Computed values

Calculations on Ti3N [P6322] with GFN1-xTB (tight binding) yield an elastic constant C44 of 69.63 GPa, a Poisson's ratio (Hill average) of 0.336, a longitudinal speed of sound in a polycrystal of 7.574 km/s, a transverse speed of sound in a polycrystal of 3.761 km/s and an elastic Debye temperature of 524.7 K.
With DFT-r2SCAN, we obtain for V8CuO20(001) surface [C2] a work function of 7.2 eV.
With DFT-r2SCAN, we obtain for Cr2SrK2O8 [R-3m] (remark: has imaginary modes; without LO-TO splitting) a highest zone-center phonon of 966 cm⁻¹.
With HSE06 fit to orders, Monte Carlo, we obtain for V2MgO3 [I4/mmm] (transition: Néel) (remark: from a model that lacks a coupling along its rows) a Néel temperature by the fit to orders in HSE06 of 253 K.
With DFT-r2SCAN, we obtain for In3ZnCo2Sc3 [P-6] a states at the Fermi level per eV per atom of its element (Sc 3d) of 0.82, a states at the Fermi level per eV per atom of its element (Co 3d) of 0.89, a states at the Fermi level per eV per atom of its element (Zn 3d) of 0.008, a states at the Fermi level per eV per atom of its element (In 5s) of 0.025 and a states at the Fermi level per eV per atom of its element (In 5p) of 0.49.
Calculations on K4La3US8 [R-3m] with r2SCAN+rVV10 yield an electron mass (in the ab plane) of 0.67 m_e and an electron mass (along c) of 0.83 m_e.
With DFT-r2SCAN, we obtain for NaBi6O20As4 [P-1] an electrons per atom (filled shells, Bi 6s) of 1.7, a band centre from the Fermi level (filled shells, Bi 6s) of -7.83 eV, an electrons per atom (filled shells, Bi 6p) of 1.3, a band centre from the Fermi level (filled shells, Bi 6p) of -3.49 eV, an electrons per atom (filled shells, As 4s) of 0.5 and a band centre from the Fermi level (filled shells, As 4s) of -8.31 eV.
Calculations on VAu6Zn [P4/mmm] with DFT-r2SCAN yield a states at Fermi level with spin-orbit coupling of 0.38 per eV per atom.
Calculations on IrPtGe2 [P21/m] with DFT-r2SCAN yield a plasma frequency of 3.95 eV, a rms Fermi velocity of 8.23 ×10⁵ m/s, a resistivity times mean free path of 26.6 ×10⁻¹⁶ Ω m², a lowest plasma frequency of 2.81 eV, a highest plasma frequency of 5.32 eV and a resistivity times mean free path along best axis of 14.7 ×10⁻¹⁶ Ω m².
With DFT-r2SCAN, we obtain for ScAgCdP2 [P3m1] an electron effective mass of 0.60 electron masses.
Calculations on Ir5FeTi4 [P4/mmm] with DFT-r2SCAN yield a states at the Fermi level per eV per atom of its element (Ti 3d) of 0.88, a states at the Fermi level per eV per atom of its element (Fe 3d) of 0.62 and a states at the Fermi level per eV per atom of its element (Ir 5d) of 0.56.
With DFT-r2SCAN, we obtain for Mg2Ge2AsP3 [C2] (temperature: 300) a lattice thermal conductivity in its best direction at 300 K by the Boltzmann equation in r2SCAN of 18.58 W/(m K), a mean lattice thermal conductivity with one isotope of each element at 300 K by the Boltzmann equation in r2SCAN of 17.97 W/(m K), a share of the heat-carrying phonons' scattering that is by four-phonon collisions in r2SCAN at 300 K of 6.3 %, a free path beyond which half of the heat is carried at 300 K by the Boltzmann equation in r2SCAN of 183.6 nm, a lattice thermal conductivity along a at 300 K by the Boltzmann equation in r2SCAN of 18.15 W/(m K) and a lattice thermal conductivity along b at 300 K by the Boltzmann equation in r2SCAN of 15.97 W/(m K).
Calculations on CdHgNa2F6 [P21/c] with DFT-r2SCAN yield a formation energy of -2.4 eV per atom.
Calculations on Gd2CuS2O14Te2 [P-1] with DFT-r2SCAN yield a bulk modulus of 56 GPa.
Calculations on Cu3Pt12Cr [P4/mmm] with DFT-r2SCAN yield a sizes of spin moments (with spin-orbit coupling, Cr) of 3.06 μB.
Calculations on PbHgCuAgTe4 [I-4] with PET-OMat-S (machine-learned potential) yield a shear modulus (Hill average) of 11.40 GPa, a Young's modulus (Hill average) of 31.09 GPa, an elastic constant C11 of 47.97 GPa, an elastic constant C12 of 33.81 GPa, an elastic constant C13 of 33.45 GPa and an elastic constant C33 of 45.08 GPa.